Calculated properties

cesium mercury zirconium selenide Cs2HgZrSe4 (space group Fddd) by r²SCAN+rVV10 => cell volume V 2323 Å³, number of formula units Z 8, volume per atom 36.30 Å³
lead bismuth vanadium oxide Pb2BiVO6 (space group P4/mmm) by PBE (remark: not the ground state) => cell volume V 150.1 Å³, number of formula units Z 1
Ru2RhCo3 (space group P3m1) by MACE-MPA-0 (machine-learned potential) => cell volume V (Z = 1) 76.36 Å³
Mn-Rh-Zn compound MnRh6Zn5 (space group Cmmm) by r2SCAN => cell volume V (24 atoms) 321.1 Å³
lithium cobalt fluoride Li2CoF4 (space group C2/m) by r²SCAN+U => cell volume V (14 atoms) 146.6 Å³
lead tungsten oxide PbW2O8 (space group P213) by r2SCAN => cell volume V 797.7 Å³, number of formula units Z 4
Ni-Al compound Ni2Al (space group Pnma) by PBEsol => cell volume V (12 atoms) 134.3 Å³
Nb2MoO8 (space group C2/m) by PBEsol => cell volume V 302.0 Å³, number of atoms in the cell 22